BeHF in Pna21; r2SCANh; magnetic moment per formula unit 0.00 μB
Tc2O7 in Pbca; r²SCAN; magnetic moment 0.00 μB per formula unit
Cu5 Ni1 Rh1 in #8; r²SCAN; total magnetic moment 0.50 μB/formula unit
F2 O1 Pa1 in #194; r²SCAN (remark: the magnetic order is undecided); total spin moment 0.00 μB per formula unit
Sr12Be17O29 in F-43m; r²SCAN; magnetic moment 0.00 μB/formula unit
Cd1 Zn12 in #139; r²SCAN; total spin moment 0.00 μB per formula unit
S1 Se3 V2 in #31; r2SCAN+rVV10 (remark: another spin order may be lower); magnetic moment 2.15 μB per formula unit
TlSbSe2 in P-1; r2SCAN+rVV10; total magnetic moment 0.00 μB/formula unit
C2 Re1 Sc1 in #194; r²SCAN; magnetic moment per formula unit 0.00 μB
CsCl-type RbI in Pm-3m; HSE; magnetic moment 0.00 μB/formula unit
Ni1 Pa1 Pb2 S5 in #36; r²SCAN; magnetic moment 0.00 μB per formula unit
Ce3 Ge1 Te2 in #12; r²SCAN (remark: the magnetic order is undecided); total spin moment 1.14 μB per formula unit
Cl16 Mn3 Pb5 in #8; r2SCAN+U+rVV10; net magnetic moment 5.00 μB/formula unit
F6 Fe3 Mg1 O2 in #14; r²SCAN; magnetic moment 0.00 μB per formula unit
Li2 Na1 O4 P1 in #31; r²SCAN; total magnetic moment per formula unit 0.00 Bohr magnetons
MnAu7 in I4/mmm; r²SCAN; net magnetic moment 0.00 μB/formula unit
As1 Pt1 S1 in #198; GGA-PBEsol; magnetic moment 0.00 μB per formula unit
Co4 Sn1 Zr3 in #139; r²SCAN; total magnetic moment per formula unit 4.0 μB
As2 Ca1 Sn2 in #166; r²SCAN; net moment 0.00 μB/formula unit
Na1 Rb2 S4 Ta1 in #121; r2SCAN+rVV10; magnetic moment 0.00 μB per formula unit
Be2 S3 Zn1 in #169; r2SCAN+rVV10; total spin moment 0.00 μB per formula unit
UAg2Si2 in P4/nmm; PBEsol+SOC (remark: another spin order may be lower); total magnetic moment per formula unit 2.05 Bohr magnetons
Cs2P3 in Fmmm; GGA-PBE; total spin moment per formula unit 0.00 μB
Ni5 Zn1 in #65; rVV10; net magnetic moment 2.02 μB per formula unit